DFT results

| crystal | space group | system | theory | remark | result |
|---|---|---|---|---|---|
| trigonal SrTaAsO6 | P312, trigonal | p-type conduction | HSE06+SOC | The holes are so heavy that they may hop rather than move in bands, which the calculation assumes | Seebeck coefficient α for a doping density of 1e+18/cm³ at 600 K 853 μV/K; Seebeck coefficient α for a doping density of 1e+19/cm³ at 600 K 654 μV/K; Seebeck coefficient α for a doping density of 1e+20/cm³ at 600 K 456 μV/K; Seebeck coefficient α for a doping density of 1e+21/cm³ at 600 K 257 μV/K |
| marcasite FeTe2 | - | electrons in the conduction band | r2SCAN+SOC | The undoped crystal's own electrons and holes change the coefficient by 10 μV/K or more up to 10¹⁹ per cm³ at 600 K and up to 10²⁰ at 900 K, and the second set's often at heavier doping and lower temperature too. Those values, of which some even have their sign reversed, hang on the gap, and on giving electrons and holes the same relaxation time. r2SCAN usually makes a gap too narrow | Seebeck coefficient α for a doping density of 1e+18/cm³ at 600 K 83 μV/K; Seebeck coefficient α for a doping density of 1e+19/cm³ at 600 K -416 μV/K; Seebeck coefficient α for a doping density of 1e+20/cm³ at 600 K -361 μV/K; Seebeck coefficient α for a doping density of 1e+21/cm³ at 600 K -198 μV/K |
| Mg5Si2O8F2 | P21/c | holes | r2SCAN+SOC | - | Seebeck coefficient α for a doping density of 1e+18/cm³ at 600 K 763 μV/K; Seebeck coefficient α for a doping density of 1e+19/cm³ at 600 K 564 μV/K; Seebeck coefficient α for a doping density of 1e+20/cm³ at 600 K 366 μV/K; Seebeck coefficient α for a doping density of 1e+21/cm³ at 600 K 168 μV/K |
| Ba3Ge6O12N2 | P-3 | electrons | HSE06+SOC | - | Seebeck coefficient α for a doping density of 1e+18/cm³ at 600 K -468 μV/K; Seebeck coefficient α for a doping density of 1e+19/cm³ at 600 K -274 μV/K; Seebeck coefficient α for a doping density of 1e+20/cm³ at 600 K -106 μV/K |
| delafossite CuNbN2 | - | electrons in the conduction band | HSE06+SOC | - | Seebeck coefficient α for a doping density of 1e+18/cm³ at 600 K -609 μV/K; Seebeck coefficient α for a doping density of 1e+19/cm³ at 600 K -412 μV/K; Seebeck coefficient α for a doping density of 1e+20/cm³ at 600 K -226 μV/K; Seebeck coefficient α for a doping density of 1e+21/cm³ at 600 K -95 μV/K |
| monoclinic BiInSeS2 | P21/m, monoclinic | p-type conduction | r2SCAN+SOC | The undoped crystal's own electrons and holes change the coefficient by 10 μV/K or more up to 10¹⁸ per cm³ at 900 K, and the second set's often at heavier doping and lower temperature too. Those values hang on the gap, and on giving electrons and holes the same relaxation time. r2SCAN usually makes a gap too narrow. HSE06 gives these bands a gap of 1.35 eV | Seebeck coefficient α for a doping density of 1e+18/cm³ at 600 K 752 μV/K; Seebeck coefficient α for a doping density of 1e+19/cm³ at 600 K 554 μV/K; Seebeck coefficient α for a doping density of 1e+20/cm³ at 600 K 356 μV/K; Seebeck coefficient α for a doping density of 1e+21/cm³ at 600 K 161 μV/K |
| trigonal TiMo2Se4S2 | P3m1, trigonal | electrons in the conduction band | r2SCAN+SOC | The undoped crystal's own electrons and holes change the coefficient by 10 μV/K or more up to 10²¹ per cm³ at 300 K, up to 10²¹ at 600 K and up to 10²¹ at 900 K, and the second set's often at heavier doping and lower temperature too. Those values, of which some even have their sign reversed, hang on the overlap, and on giving electrons and holes the same relaxation time. r2SCAN can close a real gap. HSE06 gives these bands a gap of 0.05 eV | Seebeck coefficient α for a doping density of 1e+21/cm³ at 600 K -62 μV/K |
| Cu3ScS3 | R-3 | holes | r2SCAN+SOC | The undoped crystal's own electrons and holes change the coefficient by 10 μV/K or more up to 10¹⁸ per cm³ at 900 K, and the second set's often at heavier doping and lower temperature too. Those values hang on the gap, and on giving electrons and holes the same relaxation time. r2SCAN usually makes a gap too narrow. HSE06 gives these bands a gap of 1.95 eV | Seebeck coefficient α for a doping density of 1e+18/cm³ at 600 K 667 μV/K; Seebeck coefficient α for a doping density of 1e+19/cm³ at 600 K 470 μV/K; Seebeck coefficient α for a doping density of 1e+20/cm³ at 600 K 281 μV/K; Seebeck coefficient α for a doping density of 1e+21/cm³ at 600 K 124 μV/K |
| full-Heusler Ba2AuSb | - | electrons in the conduction band | HSE06+SOC | - | Seebeck coefficient α for a doping density of 1e+18/cm³ at 600 K -576 μV/K; Seebeck coefficient α for a doping density of 1e+19/cm³ at 600 K -380 μV/K; Seebeck coefficient α for a doping density of 1e+20/cm³ at 600 K -194 μV/K; Seebeck coefficient α for a doping density of 1e+21/cm³ at 600 K -66 μV/K |
| hexagonal Hf-Au-Ga compound HfAuGa | P-6m2, hexagonal | p-type conduction | r2SCAN+SOC | The undoped crystal's own electrons and holes change the coefficient by 10 μV/K or more up to 10²¹ per cm³ at 300 K, up to 10²¹ at 600 K and up to 10²¹ at 900 K, and the second set's often at heavier doping and lower temperature too. Those values, of which some even have their sign reversed, hang on the overlap, and on giving electrons and holes the same relaxation time. HSE06 gives these bands no gap | Seebeck coefficient α for a doping density of 1e+18/cm³ at 600 K -17 μV/K; Seebeck coefficient α for a doping density of 1e+19/cm³ at 600 K -17 μV/K; Seebeck coefficient α for a doping density of 1e+20/cm³ at 600 K -17 μV/K; Seebeck coefficient α for a doping density of 1e+21/cm³ at 600 K 0 μV/K |
| chalcopyrite MgSiP2 | I-42d, tetragonal | p-type conduction | HSE06+SOC | - | Seebeck coefficient α for a doping density of 1e+18/cm³ at 600 K 637 μV/K; Seebeck coefficient α for a doping density of 1e+19/cm³ at 600 K 444 μV/K; Seebeck coefficient α for a doping density of 1e+20/cm³ at 600 K 277 μV/K; Seebeck coefficient α for a doping density of 1e+21/cm³ at 600 K 144 μV/K |
| monoclinic copper niobium oxide (CuNbO3) | P21/c, monoclinic | electrons in the conduction band | HSE06+SOC | - | Seebeck coefficient α for a doping density of 1e+18/cm³ at 600 K -668 μV/K; Seebeck coefficient α for a doping density of 1e+19/cm³ at 600 K -471 μV/K; Seebeck coefficient α for a doping density of 1e+20/cm³ at 600 K -282 μV/K; Seebeck coefficient α for a doping density of 1e+21/cm³ at 600 K -135 μV/K |